DFT results

Q: What does r2SCAN give for Cu₂Ni [Cmcm, no. 63]?
A: The unscreened free-carrier plasma energy ħω_p is 5.11 eV, the minimum unscreened plasma energy over polarizations is 3.91 eV, the quasi-static Q_LSPR (−ε_1/ε_2) at 633 nm is 0.44, the α_s (opaque sample) is 33 %, the visible light transmission (VLT) through a 10 nm film is 23 % and the width of the photon-energy range with hyperbolic dispersion is 0.00 eV.